Formula; Symmetry; System; Functional; Remark; Result
Zr2N2Te; P63/mmc; -; DFT-r2SCAN; -; formation energy -1.66 eV/atom
YCu5 contact to 4H-SiC(0001); -; -; DFT-r2SCAN; -; interface energy 1.39 J/m²
MgCrP2O7; P21/c; -; r2SCAN+U; -; "energy above hull 39 meV/atom; density 3.28 g/cm³"
L12 NiPd3; -; -; DFT-r2SCAN; -; "largest atomic moment 1.05 μB; magnetisation 0.42 T; size of the spin polarisation at Fermi level 71 %; lead of parallel spins over the best other order 77 meV per magnetic atom"
(10-10)-oriented Ti3Co2Al3 surface; P-62m; slab thickness = 17.4 Å; vdW-DF-cx; -; density of states within about 0.2 eV of the Fermi level 0.727 states/eV per atom
CaZn; Cmcm; -; DFT-r2SCAN; -; "superconducting temperature at other mu star (0.10) 0.53 K; superconducting temperature at other mu star (0.16) 0.00 K"
(010)-oriented C24H24Cl6Cu2N4O8 surface; P-1; 2 N (out of N2Cl) termination above a half layer of H, C2H (out of C3OH), H, C, C, H (out of HCl), C, C (out of CH), 2 H (out of CH2), CH, C (out of CH), CH (out of CH2) and CH, from the bulk band edges; r2SCAN+rVV10; -; surface ionization energy 5.49 eV
C16H24CoKO10; R3; -; r2SCAN+rVV10; -; "mean Bader basin volume (K) 20.9 Å³; mean Bader basin volume (Co) 13.8 Å³; mean Bader basin volume (H) 6.5 Å³; mean Bader basin volume (C) 8.8 Å³; mean Bader basin volume (O) 16.0 Å³"
pyrochlore thulium stannate; -; -; DFT-r2SCAN; 4f levels left out; calculated band gap 3.55 eV
Rh2Pt8Zn; C2/m; -; DFT-r2SCAN; -; "sizes of spin moments (with spin-orbit coupling, Rh) 0.26 μB; sizes of spin moments (with spin-orbit coupling, Pt) 0.06 μB; net spin moment (with spin-orbit coupling) 0.99 μB per formula unit"
SnZr3STe7; P3m1; (0001)-plane biaxial strain: -3.6%; r2SCAN+rVV10; -; calculated band gap 0.00 eV
NOCl; P21/c; at 6 GPa; r2SCAN+D3(BJ); -; calculated band gap 1.89 eV
K2Sn2Si2O7; P-3m1; -; DFT-r2SCAN; -; "nearest neighbours (Si–O) 1.63 Å; nearest neighbours (Sn–O) 2.08 Å; nearest neighbours (K–O) 2.88 Å"
Sc4GaTeSe2; P2/m; -; DFT-r2SCAN; -; "elastic constant (C11) 130 GPa; elastic constant (C12) 48.0 GPa; elastic constant (C13) 45.6 GPa; elastic constant (C22) 113 GPa; elastic constant (C23) 58.3 GPa; elastic constant (C33) 121 GPa"
ScPt2Si2; I4/mmm; -; SevenNet-l3i5 (machine-learned potential); -; lowest optical phonon at the zone centre (negative if imaginary) 54.35 cm⁻¹
Ag14ZnIn; Amm2; -; DFT-r2SCAN; -; "nearest neighbours (Ag–Ag) 2.87 Å; nearest neighbours (Ag–In) 2.88 Å; nearest neighbours (Ag–Zn) 2.88 Å"
Sc3AlO6; R-3; -; DFT-r2SCAN; -; "density 3.90 g/cm³; energy above competing phases -1 meV/atom; cohesive energy 6.99 eV/atom"
Mg3Zr2TiN6; C2/m; electrons as charge carriers; HSE06+SOC; -; "Seebeck coefficient at 900 K (doping 1e+18 per cm³) -650 μV/K; Seebeck coefficient at 900 K (doping 1e+19 per cm³) -452 μV/K; Seebeck coefficient at 900 K (doping 1e+20 per cm³) -259 μV/K; Seebeck coefficient at 900 K (doping 1e+21 per cm³) -95 μV/K"
X1 phase yttrium orthosilicate; -; -; DFT-r2SCAN; -; highest polar longitudinal frequency 1067 cm-1
SrMg; Pm-3m; -; DFT-r2SCAN; -; "plasma energy 4.7 eV; root mean square Fermi speed 0.60 ×10⁶ m/s; states of both spins at Fermi level 0.88 per eV per atom; electron phonon coupling lambda 0.32; transport electron phonon coupling 0.36; phonon energy below which half of the transport coupling lies 16 meV"
NASICON-type magnesium titanium phosphate; -; 300 K; DFT-r2SCAN; -; "lattice thermal conductivity within one 100 nm grain (a) 2.5 W/(m K); lattice thermal conductivity within one 100 nm grain (b) 2.5 W/(m K); lattice thermal conductivity within one 100 nm grain (c) 2.0 W/(m K)"
Nb2MoO6; P21/m; -; DFT-HSE06; -; formation energy -2.41 eV/atom
Sr3Zn4Al4; I-43m; -; DFT-r2SCAN; -; "shear modulus 28.4 GPa; Young's modulus 71.6 GPa; Poisson ratio 0.26; density 4.13 g/cm³; hydrostatic bulk modulus 49.8 GPa; universal anisotropy index 0.69"
CBTSe; Ama2; -; r2SCAN+rVV10; -; "field gradient Vzz (Ba) 6.12 ×10²¹ V/m²; field gradient's asymmetry (Ba) 0.43; quadrupole coupling size (Ba) 34.9 MHz; highest NQR line (Ba) 18.0 MHz; field gradient Vzz (Cu) -1.79 ×10²¹ V/m²; field gradient's asymmetry (Cu) 0.48"